## Sc6PdZn3 in P21/m
DFT-r2SCAN results
magnetisation: 0.060 T
spin polarisation at Fermi level: 9 %

## CsAgV₂Cl₈ in #147
r²SCAN+U+rVV10 results
magnetisation: 0.14 T